Compound & Symmetry & Method & Result \\
\hline
NbIrNi4 & F-43m & PET-OMat-S (machine-learned potential) & volume of the unit cell 295.1 Å³; number of formula units Z 4; volume per atom 12.30 Å³ \\
CdSe & P63/mmc & r2SCAN+D4 & volume of the unit cell (Z = 2) 92.22 Å³ \\
NiSnP2O8 & C2/m & GGA-PBE & volume of the unit cell (24 atoms) 279.0 Å³; volume per atom 11.62 Å³ \\
Li8MnAg4 & Fmm2 & GGA-PBE & volume of the unit cell (104 atoms) 1760 Å³ \\
ThRhSn & P-62m & r²SCAN & volume of the unit cell (Z = 3) 203.1 Å³; volume per atom 22.57 Å³ \\
LiEuPSe4 & Ama2 & vdW-DF2 & volume of the unit cell (28 atoms) 792.4 Å³; volume per atom 28.30 Å³ \\
YSc2In2N5 & Cmmm & GGA-PBE & volume of the unit cell 514.6 Å³; number of atoms in the cell 40 \\
HfRh & Pm-3m & r²SCAN & volume of the unit cell (Z = 1) 34.44 Å³; volume per atom 17.22 Å³ \\
CsBaHgSb & F-43m & vdW-DF3-opt2 & volume of the unit cell 619.3 Å³; number of formula units Z 4 \\
Fe4Hf3Si6 & I4/mmm & GGA-PBE & volume of the unit cell 376.7 Å³; number of formula units Z 2 \\
FeScAlCrTe6 & P-1 & r2SCAN+rVV10 & volume of the unit cell (Z = 4) 1205 Å³; volume per atom 30.12 Å³ \\
In3As2Sb & I-4m2 & LDA & volume of the unit cell (12 atoms) 355.3 Å³; volume per atom 29.61 Å³ \\
TiMo7 & Im-3m & EAM (force field) & volume of the unit cell 252.8 Å³; number of atoms in the cell 16 \\
LaZnAs & Cmcm & HSE & volume of the unit cell (12 atoms) 269.7 Å³ \\
Zr8Rh & I4/mmm & HSE & volume of the unit cell 387.9 Å³; number of atoms in the cell 18 \\
Mn3Ge2O10 & C2/m & r²SCAN & volume of the unit cell 735.0 Å³; number of atoms in the cell 60 \\
BaTiSeS2 & P4/mmm & r²SCAN & volume of the unit cell 117.8 Å³; number of atoms in the cell 5 \\
Ca8In15SbO32 & R-3m & r2SCANh & volume of the unit cell (hexagonal axes, Z = 3) 2399 Å³ \\
monoclinic GaTe & - & revTPSS & volume of the unit cell 766.3 Å³; number of atoms in the cell 24 \\
SiGe & Pmna & LDA & volume of the unit cell 168.9 Å³; number of formula units Z 4 \\
CrReS6 & P4/m & r2SCAN+rVV10 & volume of the unit cell (Z = 1) 153.4 Å³ \\
TiCu4 & Pnma & EAM (force field) & volume of the unit cell (20 atoms) 260.9 Å³; volume per atom 13.04 Å³ \\
Li2BaTiO4 & I-42m & r²SCAN & volume of the unit cell 212.6 Å³; number of atoms in the cell 16; volume per atom 13.29 Å³ \\
AuInF4 & Cmmm & r2SCAN+D3(BJ)-ATM & volume of the unit cell 201.7 Å³; number of atoms in the cell 12 \\